r2SCAN+D3(BJ) predicts that trigonal zinc thiogallate (P-3m1, No. 164) (at a pressure of 2 GPa) has an electron band mass of 0.25 m₀.
r²SCAN gives monoclinic CuGaTeS (Cc, No. 9) (temp. 300 K) a median heat-carrier MFP of 150 nm, a thermal-conductivity-weighted median phonon group velocity of 2.3 km/s and a median lifetime of heat-carrying phonons of 64 ps.
r²SCAN gives niobium iron antimonide half-Heusler (remark: signs depend on the cell's orientation) a nonlinear optical coefficient d14 of 125 pm/V.
r2SCAN+rVV10 predicts that Na4I3Br (P2/c) has a n(I 5p) per atom summed over filled states of 5.7, an occupied I 5p band center relative to the valence band maximum of -1.02 eV, a n(Br 4p) per atom summed over filled states of 5.7 and an occupied Br 4p band center relative to the valence band maximum of -1.69 eV.
r²SCAN gives trigonal YAlWO6 (P-31c, No. 163) a F_vib including zero-point energy at 50 K of 74 meV atom⁻¹, a F_vib including zero-point energy at 100 K of 73 meV atom⁻¹, a F_vib including zero-point energy at 200 K of 65 meV atom⁻¹, a F_vib including zero-point energy at 298 K of 51 meV atom⁻¹, a F_vib including zero-point energy at 600 K of -27 meV atom⁻¹ and a F_vib including zero-point energy at 1000 K of -185 meV atom⁻¹.
r²SCAN gives ZrCrMn (Pm) an atomic volume of 17 Å³ per atom.
r²SCAN predicts that AgGeBO4 (I-4) has an electron band mass of 0.41 m₀.
r2SCAN+rVV10 predicts that monoclinic SrHgSb (C2/m, No. 12) has a specific surface energy of the easiest face in its most favourable termination of 0.54 J/m2 and a work function of the most stable termination of the lowest-energy surface of 3.21 eV.
PET-OMat-S (machine-learned potential) predicts that In3Al2N4As (R3m) (-3% biaxial strain in the (10-10) plane) has a lowest Γ-point phonon frequency excluding acoustic modes (imaginary reported as negative) of 37.98 cm^-1.
r2SCAN with spin–orbit coupling predicts that tetragonal ScFeCo2C (P4/mmm, No. 123) has a scandium orbital moment m_orb for S ∥ c of -0.001 μ_B, an iron orbital moment m_orb for S ∥ c of 0.046 μ_B, a carbon orbital moment m_orb for S ∥ c of 0.003 μ_B and an orbital moment of Sc for a-axis magnetisation of -0.002 μ_B.
r²SCAN predicts that orthorhombic scandium aluminate (Cmc21, No. 36) has a computed smallest direct gap of 5.37 eV.
HSE gives AlAsSe4 (C2/c) a computed E_gap of 1.6 eV.
the study of a defect (r2SCAN+rVV10, against HSE06's band edges) predicts that a palladium dopant on an indium site in CuAu-I ordered InGaAs2 has a defect formation energy at mid-gap under the most favorable growth conditions of 1.84 eV.
HSE predicts that K3LuSi3O9 (Pmn21) has a computed E_gap of 5.5 eV.
HSE predicts that copper hopping between interstitial positions in rhombohedral alumina (R-3c, No. 167) (corundum, singly positive) has an Em in the (0 0 1) plane of 1.86 eV.
r²SCAN gives rhombohedral Ni3Au2Al2 (R-3m, No. 166) a ρλ along the worst axis of 9.50 ×10⁻¹⁶ Ω m².